{"formula": "GdPd6Pt", "sg": "Fm-3m", "xc": "r2SCAN", "conventional cell volume (32 atoms) [Å³]": 513.3}
{"formula": "CoPdSe3", "sg": "R3c", "xc": "r2SCAN", "conventional cell volume (hexagonal axes, 30 atoms) [Å³]": 554.7}
{"formula": "PbBr4", "sg": "C2/m", "xc": "r2SCAN", "conventional cell volume (Z = 2) [Å³]": 380.2, "volume per atom [Å³]": 38.02}
{"formula": "CuNi3O4", "sg": "Pm-3m", "xc": "r2SCAN", "conventional cell volume [Å³]": 72.40, "number of atoms in the cell": 8}
{"formula": "SrCaV2O6", "sg": "P4/mmm", "xc": "SevenNet-0 (machine-learned potential)", "conventional cell volume [Å³]": 116.8, "number of formula units Z": 1}
{"formula": "Ba5Ca3Te8", "sg": "R-3m", "xc": "r2SCAN+rVV10", "conventional cell volume (hexagonal axes) [Å³]": 1866, "number of atoms in the cell": 48, "volume per atom [Å³]": 38.88}
{"formula": "Cd4BiTeSBr", "sg": "I-4m2", "xc": "MACE-MPA-0 (machine-learned potential)", "conventional cell volume [Å³]": 433.6, "number of atoms in the cell": 16}
{"formula": "Mg3SbAs5", "sg": "Cc", "xc": "PBEsol", "conventional cell volume [Å³]": 807.0, "number of atoms in the cell": 36, "volume per atom [Å³]": 22.42}
{"formula": "AuAg", "sg": "Fd-3m", "xc": "EAM (force field)", "conventional cell volume [Å³]": 536.1, "number of atoms in the cell": 32, "volume per atom [Å³]": 16.75}
{"formula": "Mg2Cd2SeS3", "sg": "P1", "xc": "r2SCAN", "conventional cell volume [Å³]": 193.0, "number of atoms in the cell": 8}
{"formula": "SeF4", "sg": "P21", "xc": "vdW-DF-cx", "remark": "doubtful: it relaxed to a cell whose proportions differ from the given one's by over 8%", "conventional cell volume [Å³]": 140.1, "number of formula units Z": 2}
{"formula": "CdIn2S4", "sg": "Fd-3m", "xc": "MS2", "conventional cell volume [Å³]": 1294, "number of formula units Z": 8}
{"formula": "Sr5S4Se", "sg": "C2/m", "xc": "r2SCAN", "conventional cell volume [Å³]": 564.5, "number of atoms in the cell": 20}
{"formula": "Hf4PtZn", "sg": "P4/mmm", "xc": "PET-MAD-S 1.6 (machine-learned potential)", "conventional cell volume (6 atoms) [Å³]": 116.3, "volume per atom [Å³]": 19.39}
{"formula": "LaCo4Al", "sg": "Cmmm", "xc": "HSE06", "conventional cell volume [Å³]": 200.8, "number of formula units Z": 2}
{"formula": "Nb8AuIn", "sg": "Cmmm", "xc": "r2SCAN", "conventional cell volume (Z = 2) [Å³]": 365.8, "volume per atom [Å³]": 18.29}
{"formula": "Sc2Ni8AlIn", "sg": "Immm", "xc": "r2SCAN", "conventional cell volume (24 atoms) [Å³]": 328.1}
{"formula": "Sc2InAl3Cd3O12", "sg": "Cm", "xc": "r2SCAN", "conventional cell volume [Å³]": 504.9, "number of atoms in the cell": 42}
{"formula": "LiAlGeSiN4", "sg": "I-4", "xc": "r2SCAN", "conventional cell volume [Å³]": 162.4, "number of formula units Z": 2, "volume per atom [Å³]": 10.15}
{"formula": "CoPtCu5", "sg": "Cm", "xc": "EAM (force field)", "conventional cell volume (Z = 2) [Å³]": 163.9, "volume per atom [Å³]": 11.71}
{"formula": "Mg2Dy", "sg": "P63/mmc", "xc": "MACE-MPA-0 (machine-learned potential)", "conventional cell volume [Å³]": 158.1, "number of atoms in the cell": 6}
{"formula": "Cd2Mg3S2Te3", "sg": "R3m", "xc": "HISS", "conventional cell volume (hexagonal axes) [Å³]": 891.1, "number of atoms in the cell": 30}
{"formula": "W2MoO9", "sg": "Cmmm", "xc": "PBE", "conventional cell volume [Å³]": 368.2, "number of atoms in the cell": 24}
{"formula": "PdSCl", "sg": "C2/m", "xc": "r2SCAN+rVV10", "conventional cell volume [Å³]": 253.7, "number of atoms in the cell": 12}